Computed values

CsInS$_{2}$ [No. 15] by HSE06 → unit cell volume 2088 Å³, number of atoms in the cell 64
KSbAsCl$_{7}$ [No. 46] by r2SCAN+rVV10 → unit cell volume (Z = 4) 1206 Å³
ordered PbSnSe$_{0.5}$S$_{1.5}$ [No. 139] by PBEsol → unit cell volume (16 atoms) 407.0 Å³
Ti$_{6}$CoS$_{2}$ [No. 189] by PET-OMat-S (machine-learned potential) → unit cell volume 130.9 Å³, number of formula units Z 1